First-principles data

compound	symmetry	case	theory	core-level shift [eV]	initial-state contribution to the binding energy shift [eV]	final-state contribution to the CLS [eV]
rhombohedral RhCuF6	R-3	F 1s, reference: LiF, in space group 225	r2SCAN	0.55	3.45	-2.90